| Formula | Space group | Theory | Result |
|---|---|---|---|
| Zr2UBa3O9 | No. 164 | r2SCAN+U | conventional cell volume (Z = 1) 237.0 Å³ |
| TiLi2S3 | No. 15 | r2SCAN | cell volume V 787.7 Å³; number of atoms in the cell 48 |
| BiCdRbBr6 | No. 149 | PBEsol | unit cell volume (9 atoms) 341.1 Å³ |
| K2Sn3O7 | Pnma | r2SCAN | unit cell volume (Z = 4) 675.4 Å³ |
| NaCsTe | No. 187 | AM05 | unit cell volume (Z = 1) 130.7 Å³ |
| beta-NaBH4 | No. 137 | r2SCAN | conventional cell volume 106.2 Å³; number of atoms in the cell 12 |
| Hf3Mo2C3N2 | I4/mmm | PBEsol | cell volume 222.5 Å³; number of formula units Z 2; volume per atom 11.12 Å³ |
| Ga3InPSb3 | No. 156 | r2SCAN+rVV10 | unit cell volume 222.3 Å³; number of formula units Z 1 |